Calculated properties

La4Ag3Si (P4/mmm) was studied in r²SCAN, where its volume equals 27.3 Å³ per atom.
RbScO2 (R-3m) was studied in r²SCAN, where its bulk over shear modulus equals 1.63, its longitudinal sound speed equals 6.48 km/s, its transverse sound speed equals 3.76 km/s, its mean sound speed equals 4.18 km/s, its Debye temperature equals 508 K and its minimum lattice thermal conductivity equals 1.3 W/(m K).
C10H6O6 (C2/c) (at 1.5 GPa) was studied in vdW-DF, where its calculated smallest direct gap equals 2.450 eV.
chalcopyrite CdSnAs2 (-1.5% biaxial strain in the (100) plane, other dimensions held) was studied in PET-OMat-S (machine-learned potential), where its lowest optical phonon at the zone centre (negative if imaginary) equals 32.50 cm⁻¹.
Within r²SCAN, Hf3TiN (Pm-3m) is found to have an elastic constant (C11) of 260 GPa, an elastic constant (C12) of 103 GPa and an elastic constant (C44) of 102 GPa.
TiNbTe4 (P2/m) was studied in r²SCAN+rVV10, where its permittivity at 633 nm (ε1) equals 5.1 and its permittivity at 633 nm (ε2) equals 5.8.
Within r²SCAN, NaHS (P2_1/m) (on the lattice of NaHSe) is found to have a lowest optical phonon at the zone centre (negative if imaginary) of 78.52 cm⁻¹.
Within r²SCAN, La2PtZn4Ge3 (P-4m2) is found to have a states at the Fermi level per eV per atom of its element (La 5d) of 0.71, a states at the Fermi level per eV per atom of its element (La 4f) of 0.090, a states at the Fermi level per eV per atom of its element (Pt 5d) of 0.23, a states at the Fermi level per eV per atom of its element (Zn 3d) of 0.013, a states at the Fermi level per eV per atom of its element (Ge 4s) of 0.026 and a states at the Fermi level per eV per atom of its element (Ge 4p) of 0.26.
ordered Ba0.5Sr0.5Sn3 (R-3m) was studied in r²SCAN, where its calculated band gap equals 0.00 eV.
Interstitial Nb in NbOF3 (Cmcm) was studied in r²SCAN+rVV10 with HSE06 band edges (remark: further charges may be stable), where its zero phonon line (hole capture at charge +4) equals 3.10 eV, its relaxation energy (hole capture at charge +4) equals 1.30 eV, its mean phonon energy (hole capture at charge +4) equals 66 meV, its lower bound on the Huang Rhys factor (hole capture at charge +4) equals 19.7 and its emission peak if radiative (hole capture at charge +4) equals 1.80 eV.
P-type conduction in Ag6SeSF2 (P1) was studied in r²SCAN + SOC (remark: The undoped crystal's own electrons and holes change the coefficient by 10 μV/K or more up to 10¹⁸ per cm³ at 600 K and up to 10¹⁹ at 900 K, and the second set's often at heavier doping and lower temperature too. Those values, of which some even have their sign reversed, hang on the gap, and on giving electrons and holes the same relaxation time. r2SCAN usually makes a gap too narrow. HSE06 gives these bands a gap of 1.28 eV), where its Seebeck coefficient at 300 K (doping 1e+18 per cm³) equals 561 μV/K, its Seebeck coefficient at 300 K (doping 1e+19 per cm³) equals 365 μV/K, its Seebeck coefficient at 300 K (doping 1e+20 per cm³) equals 183 μV/K and its Seebeck coefficient at 300 K (doping 1e+21 per cm³) equals 43 μV/K.
Within r²SCAN, Nb4Ru4Ir5 (I4/m) is found to have a formation energy of -0.42 eV per atom.
Tl3Cu2NiBr9 (P-3m1) was studied in r²SCAN+U+rVV10, where its states at Fermi level with spin-orbit coupling equals 0.27 per eV per atom.
Within r²SCAN and HSE06, La3MnFeS7 (P63) (remark: signs depend on the cell's orientation) is found to have a piezoelectric stress coefficient (e14) of 0.05 C/m², a piezoelectric stress coefficient (e15) of -0.20 C/m², a piezoelectric stress coefficient (e31) of -0.27 C/m² and a piezoelectric stress coefficient (e33) of 1.55 C/m².
Electrons as charge carriers in RbCdZrF7 (Cmcm) was studied in r²SCAN + SOC, where its Seebeck coefficient at 600 K (doping 1e+18 per cm³) equals -523 μV/K, its Seebeck coefficient at 600 K (doping 1e+19 per cm³) equals -326 μV/K and its Seebeck coefficient at 600 K (doping 1e+20 per cm³) equals -146 μV/K.
CdAs2 (Pna2_1) (at 600 K) was studied in r²SCAN+rVV10, where its frequency below which heat is carried in 100 nm grains (50%) equals 34 cm-1 and its frequency below which heat is carried in 100 nm grains (90%) equals 97 cm-1.
Within r²SCAN+rVV10, NaPb2LaS4 (I4/mmm) is found to have a highest phonon frequency of 290 cm-1, a highest longitudinal phonon frequency at gamma of 273 cm-1, a mean phonon frequency of 137 cm-1, a Debye temperature of the mean phonon frequency of 263 K, a widest phonon gap of 0 cm-1 and a zero point energy of 25.5 meV/atom.
Within r²SCAN, ScGaO3 (P6_3cm) (remark: signs depend on the cell's orientation) is found to have an ions' part of the Pockels coefficient (r33) of -1.12 pm/V, an ions' part of the Pockels coefficient (r51) of 0.47 pm/V and an ions' part of the Pockels coefficient (r13) of -0.03 pm/V.
Within r²SCAN + SOC, p-type conduction in CaMgP2Se6 (R3) is found to have a Seebeck coefficient at 600 K (doping 1e+18 per cm³) of 732 μV/K, a Seebeck coefficient at 600 K (doping 1e+19 per cm³) of 533 μV/K, a Seebeck coefficient at 600 K (doping 1e+20 per cm³) of 336 μV/K and a Seebeck coefficient at 600 K (doping 1e+21 per cm³) of 147 μV/K.
Within r²SCAN+rVV10, Pm-3m LuPd(110) on P21/c As2Se3(010) (remark: this method failed a lab check: work of separation) is found to have a work of separation of 1.87 J/m².
HoOH (F-43m) was studied in r²SCAN, where its bulk modulus equals 137 GPa.
Within r²SCAN+U, UMoO5 (C2/c) is found to have a site moments (U) of 0.20 μB and a site moments (Mo) of 1.02 μB.
Within r²SCAN, TaMoCo4 (P-3m1) is found to have a quadrupole coupling size (Mo) of 0.443 MHz and a highest NQR line (Mo) of 0.133 MHz.
wurtzite SiGe (P63mc) (+2.4% biaxial strain in the (0001) plane) was studied in HSE06, where its calculated band gap equals 0.69 eV. Measurements on Si0.5Ge0.5 (alloy, amorphous) find an optical gap of 1.45 eV (film, hydrogenated a-Si,Ge:H, about 50 at.% Ge, glow discharge, Tauc plot).
MgPtPd2 (P4/mmm) was studied in HSE06 (remark: doubtful: it includes the strain energy of another functional's geometry), where its formation energy equals -0.61 eV per atom.
Within r²SCAN, TiCoSi (P-62m) is found to have a formation energy of -0.74 eV per atom.
Within r²SCAN+rVV10 with HSE06 band edges, a Se antisite on the S site (Se_S) in Ag3SbSe2S2 (C2) (in the growth that favours it most) is found to have a formation energy with Fermi level at valence band top (charge +2) of 0.69 eV and a formation energy with Fermi level at valence band top (charge 0) of -0.01 eV.
The (100) face of Ba2Al2S5 (C2/c) (S termination above S and Ba) was studied in r²SCAN+rVV10, where its outer atoms move out from slab middle (S) equals 0.01 Å.
Within PBEsol, TaWSi2C4 (P3m1) is found to have an elastic constant C33 of 474.2 GPa, an elastic constant C44 of 38.61 GPa, a Poisson's ratio (Hill average) of 0.342, a longitudinal speed of sound in a polycrystal of 6.332 km/s, a transverse speed of sound in a polycrystal of 3.102 km/s and an elastic Debye temperature of 456.3 K.
Within sX-LDA, Cu2ZnGeTe3S (Cm) (+1.2% uniaxial strain along [010]) is found to have a calculated smallest direct gap of 0.482 eV.
Within r²SCAN, Pd3Pt3Ge2 (Pmmm) is found to have a resistivity times mean free path along worst axis of 37.5 ×10⁻¹⁶ Ω m².
Within HSE06 + SOC, holes in Te2SeO7 (Pmn21) is found to have a highest power factor over relaxation time (300 K) of 5.8 ×10¹⁰ W/(m K² s), a highest power factor over relaxation time (600 K) of 13 ×10¹⁰ W/(m K² s) and a highest power factor over relaxation time (900 K) of 17 ×10¹⁰ W/(m K² s).